| crystal | space group | case | lab value | functional | result |
|---|---|---|---|---|---|
| Ga1 Pt2 Si1 | Pmmn | - | - | r²SCAN | E above hull 62 meV per atom; cohesive energy (E_coh) 5.41 eV per atom; electronic density of states at the Fermi level N(EF) 0.32 per eV per atom; γ_bare 3.00 mJ/(mol K²); density ρ 12.41 g cm⁻³; formation energy per atom including spin-orbit coupling -0.665 eV per atom |
| Hf4 In1 Ru5 | P4/mmm | - | - | r²SCAN | E above hull 12 meV per atom; cohesive energy (E_coh) 6.67 eV per atom; electronic density of states at the Fermi level N(EF) 0.21 per eV per atom; γ_bare 4.8 mJ/(mol K²); density ρ 13.21 g cm⁻³; formation energy per atom including spin-orbit coupling -0.747 eV per atom |
| NaBa2Y3Ag3Te9 | Cmcm | - | - | r²SCAN, harmonic | upper-to-lower edge frequency ratio of the lowest phonon band gap (r2SCAN, 1 if no gap) 1; zero-point energy (ZPE) calculated with r2SCAN 17.3 meV per atom; r2SCAN phonon entropy Sph(298 K) 859 J/(mol K) |
| Fe1 Mn1 Pd6 | P4/mmm | - | - | r²SCAN | E above hull 0.0 meV per atom; cohesive energy (E_coh) 4.33 eV per atom; electronic density of states at the Fermi level N(EF) 0.65 per eV per atom; γ_bare 12.24 mJ/(mol K²); density ρ 10.66 g cm⁻³ |
| Hg1 O4 S1 | Pmn2_1 | - | standard entropy = 140.2 J/(mol K) (298 K) | r²SCAN | vibrational entropy at 50 K 23.4 J/(mol K); vibrational entropy at 100 K 55.2 J/(mol K); vibrational entropy at 200 K 103.2 J/(mol K); vibrational entropy at 298 K 140.4 J/(mol K); vibrational entropy at 600 K 222.0 J/(mol K); vibrational entropy at 1000 K 292.2 J/(mol K) |
| Co1 Ni1 W8 | P4/n | periodic 2/2 multilayer | - | PBEsol+DMFT | electronic specific heat coefficient 46.06 mJ/(mol K²) |
| Pd5 Sc4 Zn1 | P4/mmm | - | - | r²SCAN | E above hull 15 meV per atom; cohesive energy (E_coh) 4.66 eV per atom; electronic density of states at the Fermi level N(EF) 0.51 per eV per atom; γ_bare 11.9 mJ/(mol K²); density ρ 7.56 g cm⁻³ |
| Co2 Cu1 Zr6 | Immm | - | - | r²SCAN | E above hull 85 meV per atom; cohesive energy (E_coh) 5.38 eV per atom; electronic density of states at the Fermi level N(EF) 0.92 per eV per atom; γ_bare 19.53 mJ/(mol K²); density ρ 7.03 g cm⁻³ |
| Cs3 S4 Sb1 | Pnma | - | - | r²SCAN+rVV10 | vibrational entropy at 50 K 80.0 J/(mol K); vibrational entropy at 100 K 165.6 J/(mol K); vibrational entropy at 200 K 278.4 J/(mol K); vibrational entropy at 298 K 351.2 J/(mol K); vibrational entropy at 600 K 486.4 J/(mol K); vibrational entropy at 1000 K 587.2 J/(mol K) |
| N3 Y1 Zr2 | P-3m1 | - | - | r²SCAN+rVV10, harmonic | upper-to-lower edge frequency ratio of the lowest phonon band gap (r2SCAN, 1 if no gap) 1.57; zero-point energy (ZPE) calculated with r2SCAN 61.7 meV per atom; r2SCAN phonon entropy Sph(298 K) 113.4 J/(mol K) |
| Al1 Mo2 V1 | P4_2/mmc | - | - | r²SCAN | E above hull 25 meV per atom; cohesive energy (E_coh) 5.13 eV per atom; electronic density of states at the Fermi level N(EF) 0.57 per eV per atom; γ_bare 5.32 mJ/(mol K²); density ρ 7.63 g cm⁻³ |
| FeCo7 | Fm-3m | - | - | PBEsol+DMFT | electronic specific heat coefficient 98.40 mJ/(mol K²) |
| NiCoS2 | P-4m2 | +1.5% uniaxial strain along [100] | - | PBEsol+DMFT | electronic specific heat coefficient 15.372 mJ/(mol K²) |
| Ge7 Pb1 | P-43m | - | - | r²SCAN, harmonic, at constant volume | constant-volume heat capacity at 298 K (r2SCAN, harmonic approximation) 187.2 J/(mol K) |
| Ba6 Ir1 Pt2 | R-3 | - | - | r²SCAN | E above hull 60 meV per atom; cohesive energy (E_coh) 3.92 eV per atom; electronic density of states at the Fermi level N(EF) 0.69 per eV per atom; γ_bare 14.67 mJ/(mol K²); density ρ 5.83 g cm⁻³; formation energy per atom including spin-orbit coupling -0.460 eV per atom |
| Cd1 H1 O3 P1 | R-3 | - | - | r²SCAN | constant-volume heat capacity at 50 K 21.6 J/(mol K); constant-volume heat capacity at 100 K 47.4 J/(mol K); constant-volume heat capacity at 200 K 75.6 J/(mol K); constant-volume heat capacity at 298 K 92.4 J/(mol K); constant-volume heat capacity at 600 K 121.8 J/(mol K); constant-volume heat capacity at 1000 K 136.2 J/(mol K) |
| Ni4Au2Ag3 | C2/m | on the lattice of Pd4Au2Ag3 | - | PBEsol+DMFT | electronic specific heat coefficient 80.577 mJ/(mol K²) |
| Ni6 P4 Sc1 | P-6m2 | - | - | r²SCAN | E above hull 57 meV per atom; cohesive energy (E_coh) 4.85 eV per atom; electronic density of states at the Fermi level N(EF) 0.38 per eV per atom; γ_bare 9.9 mJ/(mol K²); density ρ 6.66 g cm⁻³ |
| K4 Mn1 Np3 S8 | R-3m | - | - | r²SCAN+rVV10 | E above hull 19 meV per atom; cohesive energy (E_coh) 4.67 eV per atom; electronic density of states at the Fermi level N(EF) 0.19 per eV per atom; γ_bare 7.2 mJ/(mol K²); density ρ 4.78 g cm⁻³; formation energy per atom including spin-orbit coupling -1.737 eV per atom |
| Ni2 P1 Si1 | P2_1/c | - | - | r²SCAN | E above hull 47 meV per atom; cohesive energy (E_coh) 4.77 eV per atom; electronic density of states at the Fermi level N(EF) 0.41 per eV per atom; γ_bare 3.84 mJ/(mol K²); density ρ 6.06 g cm⁻³ |
| Bi1 Mg14 Mn1 | Amm2 | - | - | r²SCAN | E above hull 62 meV per atom; cohesive energy (E_coh) 1.83 eV per atom; electronic density of states at the Fermi level N(EF) 0.37 per eV per atom; γ_bare 14.1 mJ/(mol K²); density ρ 2.79 g cm⁻³; formation energy per atom including spin-orbit coupling 0.016 eV per atom |
| Cu1 Pt1 Ti1 Zn1 | F-43m | - | - | r²SCAN | E above hull 38 meV per atom; cohesive energy (E_coh) 4.48 eV per atom; electronic density of states at the Fermi level N(EF) 0.70 per eV per atom; γ_bare 6.56 mJ/(mol K²); density ρ 10.94 g cm⁻³; formation energy per atom including spin-orbit coupling -0.545 eV per atom |
| Ru1 V3 | Pm-3n | - | - | PBEsol | lowest optical phonon frequency at Γ (imaginary shown as negative) 171.5 cm^-1; coefficient of linear expansion at 300 K averaged over the three principal axes 6.482 ppm/K; overall Grueneisen parameter (T = 300 K) 1.611; isobaric heat capacity at 300 K 93.72 J/(mol K); entropy at 298.15 K 104.68 J/(mol K) |
| Co2 Ni1 | I4_1/amd | - | - | PBEsol+DMFT | electronic specific heat coefficient 57.36 mJ/(mol K²) |